DFT results

Within r2SCAN+rVV10, B5C6N5 [Cm] is found to have a cell volume V of 848.6 Å³, a number of formula units Z of 6 and a volume per atom of 8.840 Å³.